Simulation summary

compound; space group; functional; remark; result
monoclinic Ge3Se5F2(001) surface; P2_1; r²SCAN+rVV10; the crystal distorts in a learned potential; "surface semilocal ionisation energy 7.67 eV; surface semilocal electron affinity 5.91 eV"
monoclinic InAl2SnS6; C2/c; DFT-r2SCAN; -; "nearest neighbours (Al–S) 2.24 Å; nearest neighbours (In–S) 2.57 Å; nearest neighbours (Sn–S) 2.61 Å"
monoclinic Rb2CdU2Te6; C2/m; r²SCAN+rVV10; -; "calculated least direct gap 0.39 eV; calculated band gap with spin-orbit coupling 0.32 eV"
triclinic C14H24N6O12S2Zn; P-1; r²SCAN+rVV10; -; "hole mass (at 5° from a) 4.6 m_e; hole mass (at 11° from the normal to the ac plane) 8.3 m_e"